{"compound": "TiAl5", "space_group": "C2/m, #12", "method": "PBEsol+DMFT", "electronic heat capacity coefficient γ [mJ/(mol K²)]": 12.018}
{"compound": "(11-20) LaFe2Si surface", "space_group": "R3m, #160", "system": "3.9 Å thick film", "method": "PBEsol+DMFT", "electronic heat capacity coefficient γ [mJ/(mol K²)]": 70.00}
{"compound": "Sc2CoAlGe", "space_group": "C2/m", "method": "PBEsol+DMFT", "electronic heat capacity coefficient γ [mJ/(mol K²)]": 8.310}
{"compound": "NbW2C2", "space_group": "R-3m", "method": "PBEsol+DMFT", "electronic heat capacity coefficient γ [mJ/(mol K²)]": 4.850}
{"compound": "NiPtSi4", "space_group": "P4/mmm, #123", "method": "PBEsol+DMFT", "electronic heat capacity coefficient γ [mJ/(mol K²)]": 4.110}
{"compound": "RuRh2Pt", "space_group": "P4/mmm, #123", "method": "PBEsol+DMFT", "electronic heat capacity coefficient γ [mJ/(mol K²)]": 10.884}
{"compound": "NiCu", "system": "(001)-oriented film, ca. 12 Å thick, outermost copper exchanged for silver", "method": "PBEsol+DMFT", "electronic heat capacity coefficient γ [mJ/(mol K²)]": 25.48}
{"compound": "β-diniobium carbide (Nb2C)", "system": "at 9 GPa", "method": "PBEsol+DMFT", "electronic heat capacity coefficient γ [mJ/(mol K²)]": 2.580, "experimental value": "NbC0.5 (alloy, orthorhombic) at ambient pressure: Sommerfeld coefficient = 0.839 mJ/(mol K²)"}
{"compound": "SrNiP", "space_group": "P-6m2, #187", "method": "PBEsol+DMFT", "electronic heat capacity coefficient γ [mJ/(mol K²)]": 4.974}
{"compound": "(11-20) Ru3PtAl4 surface", "space_group": "R-3m, #166", "system": "6.3 Å thick film", "method": "PBEsol+DMFT", "electronic heat capacity coefficient γ [mJ/(mol K²)]": 14.576}
{"compound": "YMo5", "space_group": "P4/mmm, #123", "method": "PBEsol+DMFT", "electronic heat capacity coefficient γ [mJ/(mol K²)]": 12.330}
{"compound": "WIrCoCu", "space_group": "F-43m, #216", "system": "at 2 GPa", "method": "PBEsol+DMFT", "electronic heat capacity coefficient γ [mJ/(mol K²)]": 19.896}
{"compound": "RuPt", "space_group": "Pmma, #51", "method": "PBEsol+DMFT", "electronic heat capacity coefficient γ [mJ/(mol K²)]": 8.674}
{"compound": "YTiPt", "space_group": "P4/nmm", "system": "on the lattice of YScPt", "method": "PBEsol+DMFT", "electronic heat capacity coefficient γ [mJ/(mol K²)]": 9.048}
{"compound": "palladium (Pd)", "system": "(111) biaxial strain, ε = -1.5%", "method": "PBEsol+DMFT", "electronic heat capacity coefficient γ [mJ/(mol K²)]": 6.337, "experimental value": "unstrained Pd (fcc, Fm-3m): Sommerfeld coefficient = 9.36 mJ/(mol K²)"}
{"compound": "(100) RuWO5 surface", "space_group": "Pmma, #51", "system": "7.7 Å thick film", "method": "PBEsol+DMFT", "electronic heat capacity coefficient γ [mJ/(mol K²)]": 7.651}
{"compound": "NbGeAs", "space_group": "I4mm, #107", "method": "PBEsol+DMFT", "electronic heat capacity coefficient γ [mJ/(mol K²)]": 3.459}
{"compound": "Ta2Cr2AlC3", "space_group": "P63/mmc", "system": "-1% biaxial strain in the (0001) plane", "method": "PBEsol+DMFT", "electronic heat capacity coefficient γ [mJ/(mol K²)]": 18.688}
{"compound": "perovskite CaNbO3", "method": "PBEsol+DMFT", "electronic heat capacity coefficient γ [mJ/(mol K²)]": 7.265}
{"compound": "Zr3IrPdIn3", "space_group": "P-6, #174", "method": "PBEsol+DMFT", "electronic heat capacity coefficient γ [mJ/(mol K²)]": 8.664}
{"compound": "VS2", "space_group": "P42/mnm", "method": "PBEsol+DMFT", "electronic heat capacity coefficient γ [mJ/(mol K²)]": 9.339}
{"compound": "PrNiSi", "space_group": "P4/nmm, #129", "method": "PBEsol+DMFT", "electronic heat capacity coefficient γ [mJ/(mol K²)]": 7.122}
{"compound": "Pd3In", "space_group": "Pm-3m, #221", "system": "[001] axis strained by +2%, remaining dimensions unchanged", "method": "PBEsol+DMFT", "electronic heat capacity coefficient γ [mJ/(mol K²)]": 4.672}
{"compound": "Sc4RuCu2Ga", "space_group": "R-3m, #166", "method": "PBEsol+DMFT", "electronic heat capacity coefficient γ [mJ/(mol K²)]": 11.984}
{"compound": "α-titanium (Ti)", "space_group": "P63/mmc, #194", "method": "PBEsol+DMFT", "electronic heat capacity coefficient γ [mJ/(mol K²)]": 2.587, "experimental value": "Sommerfeld coefficient = 3.3 mJ/(mol K²) (α, A3)"}
{"compound": "Nb3Te4", "space_group": "P63/m, #176", "method": "PBEsol+DMFT", "electronic heat capacity coefficient γ [mJ/(mol K²)]": 11.795, "experimental value": "Sommerfeld coefficient = 18.69 mJ/(mol K²)"}
{"compound": "Ir5CoNi2", "space_group": "I4/mmm, #139", "method": "PBEsol+DMFT", "electronic heat capacity coefficient γ [mJ/(mol K²)]": 47.936}
{"compound": "NbW2S8", "space_group": "P-3m1, #164", "method": "PBEsol+DMFT", "electronic heat capacity coefficient γ [mJ/(mol K²)]": 20.44}
{"compound": "Pt5Ag6", "system": "(100)-oriented film, approximately 9 Å thick, {211} in cubic notation, with palladium replacing the outermost platinum", "method": "PBEsol+DMFT", "electronic heat capacity coefficient γ [mJ/(mol K²)]": 12.85}
{"compound": "Ru4CN2O", "space_group": "P2/m", "method": "PBEsol+DMFT", "electronic heat capacity coefficient γ [mJ/(mol K²)]": 22.720}
{"compound": "CrB-type manganese monoboride (MnB)", "method": "PBEsol+DMFT", "electronic heat capacity coefficient γ [mJ/(mol K²)]": 23.94, "experimental value": "MnB (Pnma): Sommerfeld coefficient = 5.48 mJ/(mol K²)"}
{"compound": "Co8AgPd", "space_group": "C2/m, #12", "method": "PBEsol+DMFT", "electronic heat capacity coefficient γ [mJ/(mol K²)]": 200.0}